Computed values

compound, space group, case, method, remark, result
BiF5Ge, "P1, #1", free holes, HSE06 + spin-orbit coupling, -, Seebeck coefficient at 300 K and a carrier concentration of 1e+18 cm⁻³ 674 uV/K; Seebeck coefficient at 300 K and a carrier concentration of 1e+19 cm⁻³ 476 uV/K; Seebeck coefficient at 300 K and a carrier concentration of 1e+20 cm⁻³ 282 uV/K; Seebeck coefficient at 300 K and a carrier concentration of 1e+21 cm⁻³ 119 uV/K
CaF5In, "C2/c, #15", free holes, r²SCAN + spin-orbit coupling, "The holes are so heavy that they may hop rather than move in bands, which the calculation assumes", Seebeck coefficient at 300 K and a carrier concentration of 1e+18 cm⁻³ 749 uV/K; Seebeck coefficient at 300 K and a carrier concentration of 1e+19 cm⁻³ 551 uV/K; Seebeck coefficient at 300 K and a carrier concentration of 1e+20 cm⁻³ 354 uV/K; Seebeck coefficient at 300 K and a carrier concentration of 1e+21 cm⁻³ 171 uV/K
O3TiTl2, "Pnma, #62", free holes, r²SCAN + spin-orbit coupling, -, Seebeck coefficient at 300 K and a carrier concentration of 1e+18 cm⁻³ 742 uV/K; Seebeck coefficient at 300 K and a carrier concentration of 1e+19 cm⁻³ 544 uV/K; Seebeck coefficient at 300 K and a carrier concentration of 1e+20 cm⁻³ 344 uV/K; Seebeck coefficient at 300 K and a carrier concentration of 1e+21 cm⁻³ 136 uV/K
BiAsTe3, P21/m, holes, r²SCAN + spin-orbit coupling, "The undoped crystal's own electrons and holes change the coefficient by 10 μV/K or more up to 10¹⁸ per cm³ at 300 K, up to 10²⁰ at 600 K and up to 10²⁰ at 900 K, and the second set's often at heavier doping and lower temperature too. Those values, of which some even have their sign reversed, hang on the gap, and on giving electrons and holes the same relaxation time. r2SCAN usually makes a gap too narrow. HSE06 gives these bands a gap of 0.40 eV", Seebeck coefficient at 300 K and a carrier concentration of 1e+18 cm⁻³ 506 uV/K; Seebeck coefficient at 300 K and a carrier concentration of 1e+19 cm⁻³ 369 uV/K; Seebeck coefficient at 300 K and a carrier concentration of 1e+20 cm⁻³ 188 uV/K; Seebeck coefficient at 300 K and a carrier concentration of 1e+21 cm⁻³ 60 uV/K
S2TeZn3, "Cc, #9", conduction electrons, HSE06 + spin-orbit coupling, -, Seebeck coefficient at 300 K and a carrier concentration of 1e+18 cm⁻³ -269 uV/K; Seebeck coefficient at 300 K and a carrier concentration of 1e+19 cm⁻³ -103 uV/K; Seebeck coefficient at 300 K and a carrier concentration of 1e+20 cm⁻³ -27 uV/K
Na2BeF4, P21/c, holes, HSE06 + spin-orbit coupling, "The holes are so heavy that they may hop rather than move in bands, which the calculation assumes", Seebeck coefficient at 300 K and a carrier concentration of 1e+18 cm⁻³ 855 uV/K; Seebeck coefficient at 300 K and a carrier concentration of 1e+19 cm⁻³ 657 uV/K; Seebeck coefficient at 300 K and a carrier concentration of 1e+20 cm⁻³ 459 uV/K; Seebeck coefficient at 300 K and a carrier concentration of 1e+21 cm⁻³ 262 uV/K
chalcopyrite ZnSiP2, I-42d, electrons, r²SCAN + spin-orbit coupling, -, Seebeck coefficient at 300 K and a carrier concentration of 1e+18 cm⁻³ -449 uV/K; Seebeck coefficient at 300 K and a carrier concentration of 1e+19 cm⁻³ -266 uV/K; Seebeck coefficient at 300 K and a carrier concentration of 1e+20 cm⁻³ -126 uV/K; Seebeck coefficient at 300 K and a carrier concentration of 1e+21 cm⁻³ -35 uV/K
In2Se4Yb, "Cccm, #66", conduction electrons, r²SCAN + spin-orbit coupling, "The undoped crystal's own electrons and holes change the coefficient by 10 μV/K or more up to 10²⁰ per cm³ at 300 K, up to 10²¹ at 600 K and up to 10²¹ at 900 K, and the second set's often at heavier doping and lower temperature too. Those values hang on the overlap, and on giving electrons and holes the same relaxation time. r2SCAN can close a real gap. HSE06 gives these bands a gap of 0.88 eV", Seebeck coefficient at 300 K and a carrier concentration of 1e+18 cm⁻³ -98 uV/K; Seebeck coefficient at 300 K and a carrier concentration of 1e+19 cm⁻³ -98 uV/K; Seebeck coefficient at 300 K and a carrier concentration of 1e+20 cm⁻³ -95 uV/K; Seebeck coefficient at 300 K and a carrier concentration of 1e+21 cm⁻³ -53 uV/K